{"formula": "Mn", "sg": "P4132", "xc": "DFT (r2SCAN)", "average Bader volume per Mn atom [Å^3]": 14.3}
{"formula": "Ac₂OTe₂", "sg": "Ibam", "xc": "r²SCAN+rVV10", "average Bader volume per Ac atom [Å^3]": 25.2, "average Bader volume per O atom [Å^3]": 13.6, "average Bader volume per Te atom [Å^3]": 44.7}
{"formula": "Ca3Cu3(AsO4)4", "sg": "C2", "xc": "r²SCAN+U", "average Bader volume per Ca atom [Å^3]": 12.5, "average Bader volume per Cu atom [Å^3]": 10.4, "average Bader volume per As atom [Å^3]": 7.8, "average Bader volume per O atom [Å^3]": 15.7}
{"formula": "ScZn₁₁Si", "sg": "C2/m", "xc": "DFT (r2SCAN)", "average Bader volume per Sc atom [Å^3]": 12.8, "average Bader volume per Zn atom [Å^3]": 14.7, "average Bader volume per Si atom [Å^3]": 17.5}